First-principles data

r²SCAN+U run on ilmenite-type MgMnO3, temperature: 300 finished: Γ_4ph/Γ_total of heat-carrying phonons at 300 K (r2SCAN+U, BTE) = 4.0 %, r2SCAN+U BTE phonon MFP at 50% thermal conductivity accumulation at 300 K = 59.6 nm